Calculated properties

[PBEsol + spin-orbit coupling] YPt2In in P63/mmc, No. 194: electrical resistivity along the a axis at room temperature = 24 μΩ cm, ρc(300 K) = 35 μΩ cm
[r2SCAN] Sc2Ru12P7 in P-6, No. 174: electrical resistivity along the a axis at room temperature = 230 μΩ cm, ρc(300 K) = 47 μΩ cm
[r2SCAN] Sc5AsS4 in Immm: electrical resistivity along the a axis at room temperature = 30 μΩ cm, b-axis resistivity at room temperature = 33 μΩ cm, ρc(300 K) = 33 μΩ cm
[r2SCAN] Zr3Cu4Si2 in P-62m: electrical resistivity along the a axis at room temperature = 82 μΩ cm, ρc(300 K) = 66 μΩ cm
[r2SCAN] Y6In3O2 in I4/mmm, No. 139: electrical resistivity along the a axis at room temperature = 53 μΩ cm, ρc(300 K) = 560 μΩ cm
[r2SCAN] Zr2Al3 in Fdd2: electrical resistivity along the a axis at room temperature = 39 μΩ cm, b-axis resistivity at room temperature = 58 μΩ cm, ρc(300 K) = 24 μΩ cm
[r2SCAN] LaSn in Cmcm, No. 63: electrical resistivity along the a axis at room temperature = 180 μΩ cm, b-axis resistivity at room temperature = 80 μΩ cm, ρc(300 K) = 32 μΩ cm
[r2SCAN] ZrMoGe in Pnma, No. 62: electrical resistivity along the a axis at room temperature = 33 μΩ cm, b-axis resistivity at room temperature = 54 μΩ cm, ρc(300 K) = 38 μΩ cm
[r2SCAN] C11b TaNi2: electrical resistivity along the a axis at room temperature = 17 μΩ cm, ρc(300 K) = 21 μΩ cm
[PBEsol] Fe6Ga2B in P-62m, No. 189: electrical resistivity along the a axis at room temperature = 26 μΩ cm, ρc(300 K) = 15 μΩ cm